{"compound": "tetragonal LiSr2CuO4", "space_group": "P4/mmm, No. 123", "method": "PBEsol+DMFT", "max. long-lived d moment (PM state) [Bohr magnetons]": 0.015, "instantaneous d-shell moment (maximum over sites) [Bohr magnetons]": 0.803}
{"compound": "tetragonal CoPt5Zn4", "space_group": "P4/mmm, No. 123", "method": "PBEsol+DMFT", "max. long-lived d moment (PM state) [Bohr magnetons]": 1.697, "instantaneous d-shell moment (maximum over sites) [Bohr magnetons]": 1.902}